Calculated properties

When NiSc2Se5 (P1) is calculated with r2SCAN+rVV10, the unit cell volume is 1101 Å³ and the number of formula units Z is 6.

We ran DFT (PBEsol) on cubic perovskite CsCaF3 (Pm-3m) and found that its unit cell volume is 90.59 Å³ and its number of atoms in the cell is 5.

We ran r2SCAN meta-GGA on Ca7Au3 (Pbca) and found that its unit cell volume (80 atoms) is 2498 Å³ and its volume per atom is 31.23 Å³.

We ran r2SCAN meta-GGA on V4MoCr5 (P4/mmm) and found that its unit cell volume is 129.4 Å³, its number of atoms in the cell is 10 and its volume per atom is 12.94 Å³.

We ran HSE06 hybrid DFT on Bi2Si2O7 (Fd-3m) and found that its unit cell volume (Z = 8) is 954.9 Å³.

We ran r2SCAN meta-GGA on InSnO2 (R-3m) and found that its unit cell volume (hexagonal axes) is 189.5 Å³, its number of formula units Z is 3 and its volume per atom is 15.79 Å³.

When MnFeZn (I4mm) is calculated with r2SCAN meta-GGA, the unit cell volume is 79.86 Å³, the number of formula units Z is 2 and the volume per atom is 13.31 Å³.

When MoRu5Si4 (P4/mmm) is calculated with HSE06 hybrid DFT, the unit cell volume is 125.9 Å³ and the number of atoms in the cell is 10.

When diplatinum silicide (P63/mmc) is calculated with DFT (PBE), the unit cell volume is 91.09 Å³ and the number of atoms in the cell is 6.

When trigonal selenium (P3221) is calculated with PBE+D3, the unit cell volume (3 atoms) is 76.75 Å³.

When InAlTe3 (C2/m) is calculated with HSE06+D3(BJ), the unit cell volume is 624.4 Å³ and the number of atoms in the cell is 20.

We ran r2SCANh on YMoO3 (Pnma) and found that its unit cell volume (Z = 4) is 242.4 Å³ and its volume per atom is 12.12 Å³.

We ran rVV10 on WMo3Te8 (P-6m2) and found that its unit cell volume is 319.2 Å³, its number of formula units Z is 1 and its volume per atom is 26.60 Å³.

When Sb2SiO5 (Cmc21) is calculated with r2SCAN meta-GGA (remark: doubtful: it relaxed to a cell whose proportions differ from the given one's by over 8%), the unit cell volume is 436.3 Å³ and the number of atoms in the cell is 32.

We ran DFT (PBEsol) on Pb3O2S (P-3m1) and found that its unit cell volume is 118.5 Å³ and its number of atoms in the cell is 6.

We ran r2SCAN meta-GGA on ErYO2Te (P21/m) and found that its unit cell volume (Z = 2) is 199.8 Å³ and its volume per atom is 19.98 Å³.

When hcp ruthenium metal (P63/mmc) is calculated with DFT (PBE), the unit cell volume (2 atoms) is 27.81 Å³ and the volume per atom is 13.90 Å³.

When ordered Mg0.375Zn0.625Se0.25Te0.75 (R3m) is calculated with DFT-LDA, the unit cell volume (hexagonal axes) is 1310 Å³ and the number of atoms in the cell is 48.

We ran r2SCAN meta-GGA on cubic perovskite calcium titanium oxide and found that its unit cell volume (Z = 1) is 57.44 Å³.

When Zn3Se2Te (F222) is calculated with OFR2, the unit cell volume (Z = 4) is 577.1 Å³.

When ordered Ge0.125Si0.875 (Pm) is calculated with GFN1-xTB (tight binding), the unit cell volume (8 atoms) is 178.4 Å³ and the volume per atom is 22.30 Å³.

When ReSTe (F-43m) is calculated with DFT (PBEsol), the unit cell volume is 1008 Å³ and the number of formula units Z is 16.

When LaRu2Si2 (I4/mmm) is calculated with r2SCAN meta-GGA, the unit cell volume is 178.8 Å³ and the number of formula units Z is 2.

When Ga2NSb (P3m1) is calculated with DFT (PBEsol), the unit cell volume is 74.29 Å³ and the number of atoms in the cell is 4.